Calculated properties

LiMnO2 (lithium manganese(III) oxide) [P2/c] by PBE → net moment 0.00 μB per formula unit
Sr5Sb3 [P63/mcm] by r2SCAN+rVV10 → total spin moment 0.98 μB per formula unit
half-Heusler MnPtSn [F-43m] by r2SCANh → magnetic moment 4.3 μB per formula unit
CrHfN2 [R-3m] by r2SCAN → total magnetic moment 2.06 μB/formula unit
Sc3SbSe2 [Immm] by r2SCAN → net magnetic moment 0.00 μB per formula unit
La3AlC3 [Pmma] by r2SCAN → total magnetic moment per formula unit 0.00 μB
WMoCrN3 [R32] by PBEsol (remark: another spin order may be lower) → net magnetic moment 1.25 μB/formula unit
inverse spinel cadmium indate [Imma] by r2SCAN → net moment per formula unit 0.00 μB